Formula  Space group  System  Method  Remark  Result
stannite-type Cu₂ZnGeTe₄  -  Co dopant on a Zn site, sublattice concentration 1/4  PBEsol+SOC  doubtful: the moment doesn't fit the electron count, so bands are partly filled on this k-mesh  M_tot per cell 2.408 μB; highest spin magnetic moment among all atomic sites 1.818 μB; maximum absolute m_orb over all atomic sites 0.175 μB
Cu1 O4 Se1  P2₁/m, #11  -  DFT-r2SCAN  -  formation energy relative to the convex hull 13 meV per atom; crystal binding energy relative to isolated atoms 3.64 eV per atom; density 4.69 g/cc